First-principles data

cubic TiPtAl2 (space group Fm-3m, cubic) was studied in DFT (PBE), where its unit-cell volume equals 243.0 Å³, its number of formula units Z equals 4 and its volume per atom equals 15.19 Å³.

cubic hafnium silicate (HfSiO4) (space group F-43m, cubic) was studied in PBE+D3(BJ), where its volume of the unit cell equals 559.5 Å³, its number of formula units Z equals 4 and its volume per atom equals 23.31 Å³.

trigonal thallium(I) telluride (Tl2Te) (space group P-3m1, trigonal) was studied in HSE06 hybrid DFT, where its unit cell volume equals 113.0 Å³ and its number of atoms in the cell equals 3.

rhombohedral Ba8Au3Si43 (space group R32, rhombohedral) was studied in r2SCAN meta-GGA, where its conventional cell volume (hexagonal axes, Z = 3) equals 3384 Å³.

hexagonal La3AgSiSe7 (space group P6_3, hexagonal) was studied in HSE06 hybrid DFT, where its cell volume (24 atoms) equals 623.5 Å³.

Within SevenNet-0 (machine-learned potential), monoclinic ordered Hf0.5Zr0.5N (space group C2, monoclinic) is found to have a volume of the conventional unit cell (32 atoms) of 384.0 Å³.

Within r2SCAN meta-GGA, tetragonal Th2Au2In (space group P4/mbm, tetragonal) is found to have a unit cell volume of 256.8 Å³ and a number of atoms in the cell of 10.

Within DFT (PBEsol), cubic potassium hexachlorotellurate (K2TeCl6) (space group Fm-3m, cubic) is found to have a unit cell volume (36 atoms) of 1034 Å³.

Within r2SCAN meta-GGA, tetragonal Y5Rh2In (space group I4/mcm, tetragonal) is found to have a volume of the unit cell (32 atoms) of 819.2 Å³ and a volume per atom of 25.60 Å³.

Within r²SCANh, Ti8TaSi15O47N (space group P1) is found to have a unit cell volume (72 atoms) of 846.7 Å³.

Within DFT (PBE), cubic ordered Zn0.75Cd0.25Te (space group P-43m, cubic) is found to have a unit cell volume of 248.8 Å³, a number of atoms in the cell of 8 and a volume per atom of 31.10 Å³.

Within DFT (PBE), tetragonal Li2MgCo (space group P-42m, tetragonal) is found to have a cell volume (16 atoms) of 246.1 Å³ and a volume per atom of 15.38 Å³.

tetragonal tin diselenide (SnSe2) (space group I4/mcm, tetragonal) was studied in rMS-RPBEl, where its volume of the unit cell (12 atoms) equals 313.5 Å³.

rhombohedral W3Ti (space group R-3m, rhombohedral) was studied in DFT (PBEsol), where its volume of the conventional unit cell (hexagonal axes, Z = 3) equals 187.0 Å³.

trigonal LiTl3Co2Cl8 (space group P-3m1, trigonal) was studied in r²SCAN+U+rVV10, where its volume of the unit cell (Z = 1) equals 366.9 Å³ and its volume per atom equals 26.21 Å³.

orthorhombic IrPdSi (space group Pnma, orthorhombic) was studied in r2SCAN meta-GGA, where its conventional cell volume (Z = 4) equals 169.7 Å³ and its volume per atom equals 14.14 Å³.

Nd2TbTaN4 (space group C2/c) was studied in DFT (PBEsol), where its unit cell volume equals 448.3 Å³ and its number of formula units Z equals 4.

Within DFT (PBE), tetragonal PbBi (space group P4/mmm, tetragonal) is found to have a unit-cell volume of 64.57 Å³ and a number of atoms in the cell of 2.

Within PET-OMat-S (machine-learned potential), γ′-TiNi3 is found to have a volume of the unit cell (Z = 1) of 46.66 Å³ and a volume per atom of 11.67 Å³.

orthorhombic RhPt5 (space group Cmmm, orthorhombic) was studied in r2SCAN meta-GGA, where its volume of the unit cell equals 180.4 Å³ and its number of atoms in the cell equals 12.

Within r²SCAN+rVV10, tetragonal ordered Sc3Cu2Al0.5In0.5 (space group I4/mmm, tetragonal) is found to have a cell volume V (24 atoms) of 434.2 Å³.

Within r²SCANh, orthorhombic K3Mg4Se4Br3 (space group Cmc2_1, orthorhombic) is found to have a volume of the unit cell of 1730 Å³, a number of atoms in the cell of 56 and a volume per atom of 30.89 Å³.

tetragonal YGaN (space group P4/nmm, tetragonal) was studied in r2SCAN meta-GGA, where its unit cell volume (Z = 2) equals 91.68 Å³.

tetragonal MnZn (space group P4/mmm, tetragonal) was studied in MACE-MPA-0 (machine-learned potential), where its volume of the conventional unit cell equals 27.14 Å³, its number of atoms in the cell equals 2 and its volume per atom equals 13.57 Å³.